Simulation summary

## monoclinic Ca6AsP2I3 in C2/m, No. 12
r2SCAN+rVV10 results
B0: 37 GPa

## tetragonal K2Li2SeTe in P4mm, No. 99
PBEsol results
B0: 24 GPa

## monoclinic C16H10AuN6NaS6 in P21/c, No. 14
r2SCAN+rVV10 results
B0: 14 GPa

## hexagonal WOs9 in P63/mmc, No. 194
r2SCAN results
B0: 417 GPa

## orthorhombic Be4NiO5 in Pmn21, No. 31
r2SCAN+U results
B0: 215 GPa

## cubic Li2CdGe in F-43m, No. 216
r2SCAN+D4 results
B0: 50 GPa

## Sc4AsPTe2 in P2/m
r2SCAN results
B0: 81 GPa

## KUSe3 in Pnma
r2SCAN+rVV10 results
B0: 26 GPa

## tetragonal Nb5Sb4 in I4/m, No. 87
r2SCAN results
B0: 100 GPa

## Ga2TiO5 in Cmcm
r2SCAN results
B0: 188 GPa

## tetragonal SrIrSn3 in I4mm, No. 107
r2SCAN results
B0: 76 GPa

## monoclinic Ag2Cu(SeO3)2 in C2/m, No. 12
r2SCAN+rVV10 results
B0: 42 GPa

## rhombohedral SrNi2TeO6 in R3, No. 146
r2SCAN+U results
B0: 138 GPa

## monoclinic La6MgRu2 in C2/m, No. 12
r2SCAN results
B0: 35 GPa

## tetragonal Sc2PdZn in P4/mmm, No. 123
r2SCAN results
B0: 101 GPa

## tetragonal ZrTiFe2Ir2Al2 in P-4m2, No. 115
r2SCAN results
B0: 217 GPa

## tetragonal MgZr4Zn in P4/mmm, No. 123
r2SCAN results
B0: 79 GPa

## Na8Si7O18 in R-3c
r2SCAN results
B0: 126 GPa

## monoclinic HfZrS6 in Pm, No. 6
r2SCAN+rVV10 results
B0: 44 GPa

## monoclinic MnFe3Ga in P21/m, No. 11
r2SCAN results
B0: 132 GPa

## Pd2Cu2Ag2Au in C2/m
r2SCAN results
B0: 145 GPa

## ScCo3B2 in P6/mmm
r2SCAN results
B0: 226 GPa

## tetragonal CoPb2 in I4/mcm, No. 140
PBEsol results
B0: 89 GPa

## Cu2CdSiSe4 in I-42m
PBEsol results
B0: 70 GPa

## monoclinic Ag3V4S8 in Cm, No. 8
r2SCAN results
B0: 72 GPa

## La2MgRh4As3 in P-4m2
r2SCAN results
B0: 130 GPa

## cubic La2CrGa6 in Fm-3m, No. 225
r2SCAN results
B0: 71 GPa

## triclinic SeS2 in P1, No. 1
r2SCAN+rVV10 results
B0: 10 GPa

## tetragonal MgSnMoO6 in P42nm, No. 102
r2SCAN results
B0: 173 GPa

## triclinic Li3BP2O8 in P-1, No. 2
r2SCAN results
B0: 71 GPa

## tetragonal Pd12In3Bi in P4/mmm, No. 123
r2SCAN results
B0: 156 GPa

## tetragonal RbAu3Sn4 in P4/mmm, No. 123
r2SCAN results
B0: 59 GPa